Simulation summary

HSE06 hybrid DFT predicts that Rb2AgGaF6 [Fm-3m] has a calculated least direct gap of 4.50 eV and a calculated band gap with spin-orbit coupling of 4.45 eV.
r2SCAN meta-GGA predicts that P4Se3 [R3m] has a calculated least direct gap of 2.05 eV.
HSE06 hybrid DFT gives KCO2N6 [P-1] a calculated least direct gap of 4.24 eV and a calculated band gap with spin-orbit coupling of 4.24 eV.
r2SCAN meta-GGA gives Ba2GdPaO6 [C2/m] a calculated least direct gap of 3.65 eV and a calculated band gap with spin-orbit coupling of 3.42 eV.
r2SCAN meta-GGA gives NaCaBiO3 [C2/c] a calculated least direct gap of 2.56 eV and a calculated band gap with spin-orbit coupling of 1.84 eV.
HSE06 hybrid DFT gives K2IrO4 [C2/m] a calculated least direct gap of 1.61 eV.
HSE06 hybrid DFT gives Na2NiPuO6 [P2_1/c] a calculated least direct gap of 1.37 eV.
HSE06 hybrid DFT predicts that P4N3Cl11 [R3] has a calculated least direct gap of 4.28 eV and a calculated band gap with spin-orbit coupling of 4.25 eV.